crystal; space group; theory; result
CoU₂O₆; P321, no. 150; HSE; volume of the unit cell (27 atoms) 360.4 Å³
Sr₂Sc₂(B₂O₅)(BO₃)₂; P1̄, no. 2; r2SCAN0; "volume of the unit cell 217.9 Å³; number of atoms in the cell 19; volume per atom 11.47 Å³"
Zn3Al2S6; R3; HSE; "volume of the unit cell (hexagonal axes) 695.0 Å³; number of formula units Z 3"
BaAgTeF; P4/nmm, no. 129; r2SCAN+rVV10; "volume of the unit cell 196.4 Å³; number of formula units Z 2"
ReCo₃; P6₃/mmc, no. 194; GGA-PBEsol; "volume of the unit cell 87.52 Å³; number of formula units Z 2"
LiRh₂O₄; Pmn2₁, no. 31; r²SCAN; "volume of the unit cell 143.9 Å³; number of atoms in the cell 14; volume per atom 10.28 Å³"
Sr₂RuN₂; I4/mmm, no. 139; MACE-MPA-0 (machine-learned potential); volume of the unit cell (Z = 2) 194.2 Å³
Fe₁₃Ni₃; P4/mmm, no. 123; MEAM (force field); volume of the unit cell (16 atoms) 186.9 Å³
L12 Ni3Pt; Pm-3m; GGA-PBE; volume of the unit cell (Z = 1) 48.82 Å³
Ti₂WO₆; Cm, no. 8; r2SCAN+U; volume of the unit cell (Z = 4) 391.3 Å³
Zr₂AgGa; P4/mmm, no. 123; GGA-PBEsol; "volume of the unit cell 74.06 Å³; number of formula units Z 1"
SiP; P3̄m1, no. 164; rev-vdW-DF2; "volume of the unit cell 81.83 Å³; number of formula units Z 2"
Ti₃MoSi₂; Fmm2, no. 42; r²SCAN; volume of the unit cell (24 atoms) 360.9 Å³
In₂CO; R3̄m, no. 166; MACE-MPA-0 (machine-learned potential); volume of the unit cell (hexagonal axes, 24 atoms) 370.6 Å³
PtSi; P2₁3, no. 198; GGA-PBE; "volume of the unit cell (Z = 4) 121.8 Å³; volume per atom 15.23 Å³"
NaCoC₄O₄; I4̄m2, no. 119; GGA-PBEsol; "volume of the unit cell 305.9 Å³; number of formula units Z 2"
Zr₇V; P6̄m2, no. 187; PET-OMat-S (machine-learned potential); "volume of the unit cell 178.9 Å³; number of atoms in the cell 8"
Sn₃O₅Te; P1̄, no. 2; r2SCAN+rVV10; "volume of the unit cell (72 atoms) 1146 Å³; volume per atom 15.92 Å³"
La2CaMoO6; R-3; GGA-PBE; volume of the unit cell (hexagonal axes, 30 atoms) 432.5 Å³
Cu₄TiS₄; Cm, no. 8; GGA-PBE; "volume of the unit cell (Z = 2) 344.9 Å³; volume per atom 19.16 Å³"
LiYO₂; Pnma, no. 62; r²SCAN; volume of the unit cell (Z = 4) 197.9 Å³
CuCdGaSe3; Cm; PET-MAD-S 1.6 (machine-learned potential); "volume of the unit cell 288.0 Å³; number of formula units Z 2; volume per atom 24.00 Å³"
PbMgSSe; Pmm2, no. 25; PET-OMAD-S (machine-learned potential); "volume of the unit cell (Z = 1) 100.1 Å³; volume per atom 25.02 Å³"
ScTaInC; P6₃mc, no. 186; GGA-PBEsol; "volume of the unit cell 130.1 Å³; number of formula units Z 2"